{"compound": "K3YIr2O9", "space_group": "P63/mmc", "method": "r2SCAN", "mean-field ordering temperature [K]": 527, "Θ_CW [K]": -678, "energy width of the spin-wave spectrum [meV]": 143, "highest magnon speed [km/s]": 79}